According to r2SCAN with HSE06 band edges, a Ga antisite on the Cu site (GaCu) in CuGaOS (space group P21/c, #14) (optimal growth conditions for forming the defect) (remark: further charges may be stable) has a formation energy with the Fermi level at midgap of 2.22 eV.
At the r2SCAN+rVV10 level, C16H22N4NiO10S2 (space group P-1, #2) shows a Vzz(Ni) of -8.24 ×10²¹ V/m², an electric field gradient asymmetry η at the nickel nucleus of 0.17, a Ni quadrupolar coupling constant CQ (absolute value) of 32.3 MHz, a max. NQR freq. (Ni) of 16.2 MHz, a Vzz(S) of -1.12 ×10²¹ V/m² and an electric field gradient asymmetry η at the sulfur nucleus of 1.
At the r²SCAN level, Li3YPu2S6 (space group C2/m) shows an electron density-of-states effective mass of 18 m_e, an effective density of states at the conduction band edge at 300 K of 1.9e+21 cm⁻³, a splitting between the lowest CB and the next like-spin CB of 0.00 eV, a hole DOS effective mass of 21 m_e, a NV (300 K) of 2.4e+21 cm⁻³ and a separation of the two highest valence bands in the VBM spin channel of 0.00 eV.
At the r2SCAN + spin-orbit coupling level, Al6Ge5 (space group R-3c, #167) (remark: The undoped crystal's own electrons and holes change the coefficient by 10 μV/K or more up to 10¹⁸ per cm³ at 600 K and up to 10¹⁹ at 900 K, and the second set's often at heavier doping and lower temperature too. Those values, of which some even have their sign reversed, hang on the gap, and on giving electrons and holes the same relaxation time. r2SCAN usually makes a gap too narrow. HSE06 gives these bands a gap of 0.78 eV) shows an intrinsic Saa(600 K) of -129 μV K⁻¹, an intrinsic Saa(900 K) of -104 μV K⁻¹, an undoped c-axis Seebeck coefficient at 300 K of -985 μV K⁻¹, an undoped c-axis Seebeck coefficient at 600 K of -419 μV K⁻¹ and an undoped c-axis Seebeck coefficient at 900 K of -160 μV K⁻¹.
According to r²SCAN, Cs2Na3InO4 (space group P21/c, #14) has an average net Bader charge per Cs atom of 0.78 e, an average net Bader charge per Na atom of 0.85 e, an average net Bader charge per In atom of 1.65 e and an average net Bader charge per O atom of -1.44 e.
According to r2SCAN with HSE06 band edges, crystalline Ni3Os on amorphous ZrO2 (remark: a learned potential made the glass; doubtful) has a p-type SBH of 3.134 eV.
At the HSE level, LiNbO3-type zinc metatitanate (uniaxially strained by +1.2% along [0001]) shows a mean atomic volume of 10.3 Å3/atom.
According to r²SCAN, K2AcRhO5 (space group Immm, #71) has a nearest-neighbour bond length d(Rh–O) of 1.90 Å, a nearest-neighbour bond length d(K–O) of 2.70 Å and a nearest-neighbour bond length d(Ac–O) of 2.71 Å.
According to r²SCAN, the (100) surface of MgTaIr2 (space group I4/mmm, #139) has a vacuum work function of 4.68 eV.
According to r²SCAN, PdAlCrO6 (space group P42nm, #102) has a phonon free energy at 50 K of 82 meV per atom, a phonon free energy at 100 K of 82 meV per atom, a phonon free energy at 200 K of 77 meV per atom, a phonon free energy at 298 K of 67 meV per atom, a phonon free energy at 600 K of 2 meV per atom and a phonon free energy at 1000 K of -138 meV per atom.
At the r2SCAN+rVV10 level, La2YBi3 (space group I4/mmm) shows a calculated energy gap of 0.00 eV.
At the r²SCAN level, Ga2Sn2S5 (space group Pna21, #33) shows an electron mass parallel to the b-axis of 0.37 m_e, a me*[001] of 0.49 m_e and a conduction-band effective mass along a of 3.0 m_e.